Simulation summary

Compound & Space group & Functional & Remark & Result \\
\hline
MnFe2Si & Fm-3m & GGA-PBEsol & - & volume of the conventional unit cell (Z = 4) 168.3 Å³ \\
Cu4CdSi2S7 & C2 & GGA-PBEsol & - & cell volume 502.4 Å³; number of formula units Z 2 \\
Li$_4$H$_{16}$PN$_3$C$_4$O$_{12}$ & P1 & MACE-MPA-0+D3(BJ) (machine-learned potential) & doubtful: it relaxed to a cell whose proportions differ from the given one's by over 8% & unit cell volume (40 atoms) 399.5 Å³ \\
titanium vanadium tungsten nitride (TiV$_2$WN$_4$) & P3m1 & HSE & - & cell volume V (Z = 1) 72.47 Å³ \\
K5Au4Cd4 & I4/m & r²SCAN & - & unit-cell volume (26 atoms) 783.1 Å³ \\
YbNiSn & Pnma & r²SCAN & - & cell volume V 240.4 Å³; number of formula units Z 4 \\
Li$_3$AcAsP & C2/m & HISS & - & unit cell volume 471.4 Å³; number of formula units Z 4; volume per atom 19.64 Å³ \\
Cs$_2$SiSe$_3$ & C2/m & r2SCAN+rVV10 & - & volume of the unit cell (Z = 4) 868.1 Å³ \\